Crystal & Symmetry & Theory & Result \\
\hline
AgGa₂Sr₅ & I4/mcm & r²SCAN & energy above hull 22 meV/atom; cohesive energy 2.50 eV/atom; states at Fermi level 0.67 per eV per atom; unenhanced Sommerfeld coefficient 12.56 mJ/(mol K²); density 3.98 g/cm³ \\
spinel S₄Sc₂Zn & - & r2SCAN, quasi-harmonic to first order, at constant pressure, with the electrons' part, if any & heat capacity at constant pressure at 300 K by r2SCAN 158.9 J/(mol K) \\